Simulation summary

Cl₄Cs₂CuLi (C2, no. 5) | r2SCAN meta-GGA | volumetric mass density: 3.35 g cm⁻³ | energy relative to competing phases: 9 meV atom⁻¹ | cohesive energy per atom: 3.32 eV/atom
Fe₃O₆V (Pna2₁, no. 33) | r²SCAN+U | computed band gap: 0.66 eV
NSeZr (P3̄m1, no. 164) | r²SCAN+rVV10 | magnetic moment per atom: 0.00 Bohr magnetons per atom
As₄Be₃K₂Si (C222, no. 21) | HSE06 hybrid DFT | computed band gap: 1.52 eV
HgS₂Tl₂ (C2/m, no. 12) | r²SCAN+rVV10 | V/N: 28.0 Å3/atom
Ga₂NP (R3m, no. 160) | DFT (PBE) | computed band gap: 0.00 eV
GeHgSe₄Tl₂ (I4̄2m, no. 121) | HSE06 with spin-orbit coupling | HSE06 direct–fundamental gap difference including SOC: 0.00 eV | HSE06 energy gap without minus with spin-orbit interaction: 0.22 eV
BaGe₃O₉Sn (P6̄c2, no. 188) | r²SCAN+rVV10 | volumetric mass density: 4.84 g cm⁻³ | energy relative to competing phases: 24 meV atom⁻¹ | cohesive energy per atom: 5.24 eV/atom